First-principles data

La11Mg9Ag4 (Cmmm); r2SCAN; energy above the convex hull 12 meV per atom; cohesive energy per atom 3.10 eV atom⁻¹; density of states at the Fermi level 0.91 per eV per atom; Sommerfeld parameter γ from the bare DOS at E_F 51.6 mJ/(mol K²); volumetric mass density 5.07 g/cc
Pt2Pd2Co5 (C2/m); PBEsol+DMFT; Sommerfeld parameter γ 206.64 mJ/(mol K²)